Compound, Space group, Case, Theory, Remark, Result, lab value
TiNbAuGa, No. 47, -, r2SCAN meta-GGA, -, resistivity–mean free path product along the worst axis 19.4 ×10⁻¹⁶ Ω m², -
NaCu2HfCl8, No. 2, -, r2SCAN+U+rVV10, -, magnetization M 0.00 μB/atom, -
Pd5Al3, No. 55, -, r2SCAN meta-GGA, -, "plasma frequency along the a axis 3.5 eV; ħω_p,b 4.0 eV; ħω_p,c 4.1 eV", -
ZrWS3Se, No. 156, -, optB88-vdW, -, minimum optical phonon frequency ω_min at the Γ point (imaginary modes negative) 30.26 cm^-1, -
K2CoO2, P21/c, -, r2SCAN+U, -, mean onsite force constant of the potassium atoms 44 N/m; mean onsite force constant of the cobalt atoms 245 N/m; mean onsite force constant of the oxygen atoms 148 N/m, -
SrS3 (strontium trisulfide), No. 41, -, r2SCAN+rVV10, -, energy above the ground-state hull 22 meV atom⁻¹; E_coh per atom 4.02 eV per atom; crystallographic density D_x 3.11 g/cm^3, -
ZnInON, No. 29, -, r2SCAN+rVV10, -, magnetization M 0.00 μB/atom, -
Sm3IrGe2, Pnma, -, r2SCAN meta-GGA, -, ΔH_f -0.96 eV per atom, -
MgCd2O3, No. 9, -, r2SCAN meta-GGA, -, single-crystal elastic constant C11 160 GPa; single-crystal elastic constant C12 97.4 GPa; single-crystal elastic constant C13 80.6 GPa; single-crystal elastic constant C22 163 GPa; single-crystal elastic constant C23 84.9 GPa; single-crystal elastic constant C33 164 GPa, -
antiperovskite Sc3InN, -, -, r2SCAN meta-GGA, without LO-TO splitting, ω_max(Γ) 475 cm^-1, -
delafossite silver aluminium oxide, No. 166, strontium substitutional on silver (SrAg), r2SCAN with HSE06 band edges, further charges may be stable, (0/+) donor level above the valence band 2.73 eV; (0/+) donor level below the conduction band 0.07 eV, -
Y6InAl2, Immm, -, r2SCAN meta-GGA, -, width of the photon-energy range with hyperbolic dispersion 0.00 eV; average interband contribution to Im(ε) in the 800–2500 nm range 37, -
MnSi2O6, No. 136, (101) surface, r2SCAN+U, -, surface energy γ 1.30 J/m², -
ScRu2Co, No. 123, -, vdW-DF2, -, "near-Fermi-level density of states (DOS, window half-width ≈ 0.2 eV) 1.499 states/eV per atom; average Fermi velocity 2.951 10⁵ m/s; spin polarisation in the vicinity of the Fermi level -26.18 %; largest local magnetic moment (spin contribution) 0.899 μ_B", -
Sr2NbMoO6, C2/m, -, r2SCAN+U, -, single-crystal elastic constant C46 -7.7 GPa, -
KNaCu2Se2, No. 164, -, DFT (PBEsol), -, "C44 16.31 GPa; highest Γ-point phonon frequency of the simulation cell 205.4 cm^-1; VRH Poisson's ratio 0.258; aggregate compressional wave velocity V_P 4.109 km s⁻¹; speed of sound (shear waves, polycrystal) 2.348 km s⁻¹; Debye temperature from elastic constants 278.9 K", -
Li3MnAsO6, No. 5, -, r2SCAN+U, -, ΔH_f -2.01 eV per atom, -
P-6m2 molybdenum monocarbide (10-11)/Fm-3m magnesium germanide (111) interface, -, -, r2SCAN+rVV10 with HSE06 band edges, this method failed a lab check: a barrier's change between two metals on one substrate, electron Schottky barrier 0.0667 eV; hole Schottky barrier 0.354 eV, -
trigonal yttrium oxide fluoride, -, -, r2SCAN meta-GGA, -, average vibrational frequency of the yttrium atoms 195 cm^-1; average vibrational frequency of the oxygen atoms 429 cm^-1; average vibrational frequency of the fluorine atoms 284 cm^-1, -
Sr2Rh7P6, No. 113, -, r2SCAN meta-GGA, -, average interband contribution to Im(ε) in the 800–2500 nm range 24, -
Ca2Au3ZnSi4, No. 115, -, r2SCAN meta-GGA, -, CIELAB lightness 73; a* 2; CIE b* -3; C* 4, -
TaW, No. 227, -, r2SCAN meta-GGA, -, modulus of elasticity in shear 75 GPa; Young's modulus E 205 GPa, -
PdAg2Se, No. 63, -, TPSS, -, calculated energy gap 0.00 eV, -
Ba2RhIrGa6, No. 12, -, r2SCAN meta-GGA, -, "Ga 4s electron count per atom (filled states) 1.2; gallium 4s band centre (filled states only, Fermi level at zero) -6.60 eV; Ga 4p electron count per atom (filled states) 2.2; gallium 4p band centre (filled states only, Fermi level at zero) -3.23 eV", -
BaCrF5, No. 19, -, r2SCAN+U, -, m_e* 35.00 m_0, -
wurtzite cadmium monoxide, -, started as wurtzite, HSE12s, -, calculated energy gap 1.40 eV, CdO (Fm-3m): optical gap = 2.3 eV (direct)
Ba3SrS4, No. 65, -, r2SCAN+rVV10, -, slope of E_g versus pressure -36.9 meV/GPa; calculated dE_g/d ln V 1.78 eV; calculated derivative of the smallest direct gap with respect to ln V 1.77 eV; bulk modulus 48.2 GPa, -
Zn2Ga5Al5, C2/m, -, r2SCAN meta-GGA, -, bare Drude plasma energy 8.57 eV; lowest of the three principal unscreened plasma energies 7.42 eV; lowest plasmon energy ħω_pl 14.20 eV; quasi-static Q_LSPR (−ε_1/ε_2) at 633 nm 1.4; solar absorptance of an opaque sample 13 %; luminous transmittance T_lum for a 10 nm thin film 9 %, -
Cu6Zn6Sn, No. 71, -, r2SCAN meta-GGA, -, optical absorption per unit volume of a small spherical particle in water between 400 and 700 nm 10 μm²/μm³; optical absorption per unit volume of a small spherical particle in water between 700 and 1350 nm 1.8 μm²/μm³, -
Y5Mg4Ru4, No. 87, -, r2SCAN meta-GGA, -, electric field gradient V_zz at Mg 1.53 ×10²¹ V/m²; magnesium electric field gradient (EFG) asymmetry parameter 0.67; Mg quadrupolar coupling magnitude 7.38 MHz; highest NQR transition frequency for Mg 2.06 MHz; electric field gradient V_zz at Ru -1.03 ×10²¹ V/m²; ruthenium electric field gradient (EFG) asymmetry parameter 0.87, -
Ga in place of Si at the interface of PtSi(110) on Si(111), -, 0.65×10¹⁴ per cm², r2SCAN meta-GGA, an idealized interface; this method failed its lab check, "E_seg (from bulk Si) -1.15 eV; E(solute at interface) − E(solute in bulk PtSi) -0.12 eV; electron Schottky barrier height shift, doped minus undoped 0.04 eV", -
Hg4SeS3, No. 31, -, HSEsol, -, average volume per atom 25.8 Å³/atom, -